Q: What does r²SCAN give for Sc₆NiRuGa (space group Immm, #71)?
A: The unit cell volume is 718.2 Å³ and the number of atoms in the cell is 36.

Q: What does HSE give for Ca₆SeTeS₄ (space group C2, #5)?
A: The cell volume is 604.0 Å³ and the number of formula units Z is 2.

Task: estimate the r²SCAN result for Dy2OS2 (space group Pnma).
Answer: conventional cell volume (Z = 4) 396.6 Å³

Task: estimate the GGA-PBEsol result for ZnSnAs₂P₁₂ (space group Pnma, #62).
Answer: cell volume V 1265 Å³ and number of atoms in the cell 64

Task: estimate the GGA-PBEsol result for Hf₃NbO₈ (space group I4̄2m, #121).
Answer: volume of the unit cell (24 atoms) 259.4 Å³ and volume per atom 10.81 Å³

Q: What does Stillinger-Weber (force field) give for Cd₆Te₅Se (space group P31m, #157)?
A: The unit cell volume (12 atoms) is 394.2 Å³.

Q: What does GGA-PBEsol give for SrPb₃Te₄ (space group Pm3̄m, #221)?
A: The unit cell volume (Z = 1) is 273.6 Å³.

Q: What does MACE-MPA-0 (machine-learned potential) give for BaNiGe₂ (space group Cmcm, #63)?
A: The cell volume (16 atoms) is 355.6 Å³.

Task: estimate the GGA-PBEsol result for Nb₄Co₃ (space group P6/mmm, #191).
Answer: volume of the conventional unit cell 98.95 Å³ and number of atoms in the cell 7

Q: What does r²SCAN give for TiNbGe₂Si₂ (space group C2, #5)?
A: The unit cell volume is 181.7 Å³ and the number of formula units Z is 2.

Q: What does optPBE-vdW give for Ta₃NbAs₄O₄ (space group P1, #1)?
A: The cell volume is 193.6 Å³ and the number of formula units Z is 1.

Q: What does r²SCAN give for Ag₃F₂ (space group R32, #155)?
A: The unit cell volume (hexagonal axes, Z = 3) is 260.6 Å³.

Q: What does r²SCAN+rVV10 give for NaYSnO₄ (space group Pnma, #62)?
A: The cell volume V (28 atoms) is 346.6 Å³.

Task: estimate the MACE-MPA-0 (machine-learned potential) result for CaYPdAg (space group F4̄3m, #216).
Answer: volume of the conventional unit cell (Z = 4) 370.4 Å³

Task: estimate the r²SCAN result for PdSe₂ (space group Pa3̄, #205).
Answer: cell volume V (12 atoms) 242.6 Å³

Q: What does PET-OMat-S (machine-learned potential) give for Ba₃Mn₂O₈ (space group R3̄m, #166)?
A: The cell volume V (hexagonal axes) is 633.8 Å³ and the number of formula units Z is 3.

Task: estimate the PET-OMat-S (machine-learned potential) result for IrCo₂NiCu₄ (space group P4/mmm, #123).
Answer: unit cell volume 94.44 Å³, number of atoms in the cell 8 and volume per atom 11.80 Å³

Task: estimate the OFR2 result for HfZrB4 (space group P6/mmm).
Answer: unit cell volume 60.18 Å³ and number of atoms in the cell 6

Q: What does GGA-PBE give for LaMgCu₂ (space group P6₃/mmc, #194)?
A: The cell volume V (Z = 2) is 168.7 Å³ and the volume per atom is 21.09 Å³.

Task: estimate the r²SCAN-L result for LuSF (space group Cmcm, #63).
Answer: unit cell volume 191.7 Å³, number of atoms in the cell 12 and volume per atom 15.98 Å³

Task: estimate the r²SCAN result for MnFeRu4Ga2 (space group P4/mmm).
Answer: cell volume V 105.7 Å³ and number of formula units Z 1

Task: estimate the LAK result for CaZn (space group Pm3̄m, #221).
Answer: unit cell volume (Z = 1) 50.53 Å³

Q: What does r²SCAN give for Co₅Pt₄ (space group I4/mmm, #139)?
A: The volume of the unit cell is 236.0 Å³ and the number of atoms in the cell is 18.

Q: What does rev-vdW-DF2 give for ZrTiSnS₆ (space group R3, #146)?
A: The unit cell volume (hexagonal axes) is 583.5 Å³ and the number of atoms in the cell is 27.